DFT results

Calculations on CsKNaSb (P-3m1) (T/K = 300) with r2SCAN+rVV10 yield a lattice thermal conductivity within one 100 nm grain (a) of 0.66 W/(m K), a lattice thermal conductivity within one 100 nm grain (b) of 0.66 W/(m K) and a lattice thermal conductivity within one 100 nm grain (c) of 0.43 W/(m K).
With DFT-r2SCAN, we obtain for Mn2Co3RuSn2 (Fmmm) an energy of formation of -0.06 eV/atom.
With r2SCAN + spin-orbit coupling, we obtain for ZnTa2N4 (Fd-3m) (remark: The undoped crystal's own electrons and holes change the coefficient by 10 μV/K or more up to 10¹⁸ per cm³ at 600 K and up to 10¹⁹ at 900 K, and the second set's often at heavier doping and lower temperature too. Those values, of which some even have their sign reversed, hang on the gap, and on giving electrons and holes the same relaxation time. r2SCAN usually makes a gap too narrow. HSE06 gives these bands a gap of 1.10 eV) a undoped carriers of each sign (300 K) of 2.4e+14 per cm³, a undoped carriers of each sign (600 K) of 1.8e+17 per cm³ and a undoped carriers of each sign (900 K) of 2.5e+18 per cm³.
With r2SCAN+rVV10 with HSE06 band edges, we obtain for cubic CaS(100) on tetragonal BaTiO3(100) a valence offset (film less substrate) of 1.74 eV and a conduction offset (film less substrate) of 1.85 eV.
With DFT-r2SCAN, we obtain for YAlCO (P63mc) a gap slope with pressure of 0.2 meV/GPa, a calculated gap slope with log volume of -0.04 eV, a calculated least direct gap slope with log volume of -0.32 eV and a hydrostatic bulk modulus of 163 GPa.
With r2SCAN+rVV10, we obtain for LiBa2PaS5 (Cmc21) a band centre from the valence band top (filled shells, S 3p) of -1.54 eV.
Calculations on Co5As (Cmmm) with PBEsol+DMFT yield a calculated band gap of 0.00 eV.
Calculations on Cu3AmS3 (P-31m) with DFT-r2SCAN yield a resistivity times mean free path along worst axis of 37.7 ×10⁻¹⁶ Ω m² and a spin polarisation of current of 100 %.